Simulation summary

We ran r²SCAN+rVV10 on Na2Se (space group I41/acd) and found that its cell volume is 584.6 Å³, its number of atoms in the cell is 24 and its volume per atom is 24.36 Å³.
We ran PET-OMat-S+D3(BJ) (machine-learned potential) on BiSeBr (space group P3m1) and found that its volume of the conventional unit cell (3 atoms) is 94.06 Å³.
We ran vdW-DF3-opt2 on antifluorite Li$_{2}$Te and found that its unit cell volume is 271.0 Å³, its number of atoms in the cell is 12 and its volume per atom is 22.58 Å³.
When Na$_{2}$BiCu$_{4}$O$_{8}$ (space group Ibam) is calculated with r²SCANh, the cell volume V (60 atoms) is 727.8 Å³.
We ran GGA-PBEsol on ErPdSb (space group F-43m) and found that its cell volume V is 276.3 Å³, its number of atoms in the cell is 12 and its volume per atom is 23.02 Å³.
When Li$_{8}$Be$_{3}$Ge$_{4}$O$_{15}$ (space group Cmc2$_{1}$) is calculated with r²SCANh, the unit-cell volume (120 atoms) is 957.6 Å³ and the volume per atom is 7.980 Å³.
We ran PET-MAD-S 1.6 (machine-learned potential) on Ti$_{2}$Mg (space group Cmcm) and found that its unit cell volume is 221.1 Å³, its number of formula units Z is 4 and its volume per atom is 18.42 Å³.
When Ga6AlAs6Sb (space group Cm) is calculated with GGA-PBEsol, the volume of the conventional unit cell (Z = 2) is 666.3 Å³.
When Ge$_{4}$C (space group I$\bar{4}$m2) is calculated with PET-OMat-S (machine-learned potential), the unit cell volume (Z = 4) is 370.3 Å³ and the volume per atom is 18.51 Å³.
When YSn$_{2}$N$_{3}$ (space group P$\bar{3}$m1) is calculated with HSE, the unit cell volume (Z = 1) is 85.48 Å³ and the volume per atom is 14.25 Å³.
We ran PET-MAD-S 1.6 (machine-learned potential) on CsCl-type YSb (space group Pm-3m) and found that its volume of the unit cell (2 atoms) is 55.19 Å³ and its volume per atom is 27.60 Å³.
When SnGe$_{4}$Se$_{2}$Te$_{3}$ (space group Cm) is calculated with GGA-PBEsol, the unit cell volume is 507.9 Å³, the number of formula units Z is 2 and the volume per atom is 25.39 Å³.